r2SCAN gives Li₁₂BaSr₄ [No. 187] a volume of the conventional unit cell (17 atoms) of 559.8 Å³ and a volume per atom of 32.93 Å³.
optB88-vdW gives PbAl₂S₄ [No. 97] a volume of the conventional unit cell (Z = 2) of 336.3 Å³.
PBEsol predicts that Ba₂Mn₂Ni₂Sb₃As [No. 5] has a volume of the conventional unit cell of 449.7 Å³ and a number of formula units Z of 2.
r2SCAN predicts that Ni8Al2Si [C2/m] has a volume of the conventional unit cell of 239.8 Å³ and a number of atoms in the cell of 22.
HSE06 predicts that RbBaCuSnSe₄ [No. 82] has a volume of the conventional unit cell (Z = 2) of 487.4 Å³ and a volume per atom of 30.46 Å³.
r2SCAN+rVV10 predicts that HfWS₂Te₂ [No. 156] has a volume of the conventional unit cell of 142.6 Å³ and a number of formula units Z of 1.
r2SCAN+rVV10 predicts that C19H14O3 [P-1] has a volume of the conventional unit cell of 686.2 Å³, a number of atoms in the cell of 72 and a volume per atom of 9.530 Å³.
r2SCAN+SOC gives Ba₂InAuAs₂ [No. 187] a volume of the conventional unit cell of 178.4 Å³ and a number of atoms in the cell of 6.
PBEsol predicts that CdO [Fm-3m] has a volume of the conventional unit cell of 104.0 Å³ and a number of atoms in the cell of 8.
r2SCAN+rVV10 predicts that AlSnO2 [P21/c] has a volume of the conventional unit cell of 839.0 Å³ and a number of formula units Z of 16.
HSE06 predicts that L21 Cu₂ZnAl has a volume of the conventional unit cell of 209.1 Å³ and a number of formula units Z of 4.
PBEsol gives Cu₃In₂Al [No. 191] a volume of the conventional unit cell of 102.3 Å³, a number of atoms in the cell of 6 and a volume per atom of 17.05 Å³.